Computed values

formula; symmetry; method; result
tetragonal TiPbO3; #99; HSEsol; volume of the conventional unit cell (Z = 1) 63.30 Å³
PbLa2ZrO6 (lead lanthanum zirconium oxide); #155; r²SCAN+rVV10; "volume of the conventional unit cell (hexagonal axes) 516.2 Å³; number of atoms in the cell 30"
Sn4Ge8SeS3Te8; P3m1; PET-MAD-S 1.6 (machine-learned potential); volume of the conventional unit cell (24 atoms) 663.5 Å³
ordered In0.5Ga0.5Se; #160; SevenNet-l3i5+D3(BJ) (machine-learned potential); "volume of the conventional unit cell (hexagonal axes) 322.5 Å³; number of atoms in the cell 12"
SiC; #44; r2SCAN meta-GGA; "volume of the conventional unit cell (Z = 6) 130.7 Å³; volume per atom 10.89 Å³"
PbSiGeC; R3m; PET-OMAD-S (machine-learned potential); volume of the conventional unit cell (hexagonal axes, 12 atoms) 236.2 Å³
Ti2Cu4Ni2B (titanium copper nickel boride); #139; DFT (PBEsol); "volume of the conventional unit cell (18 atoms) 211.1 Å³; volume per atom 11.73 Å³"
NiRhCuAl intermetallic; #25; PET-OMat-S (machine-learned potential); "volume of the conventional unit cell 50.59 Å³; number of formula units Z 1"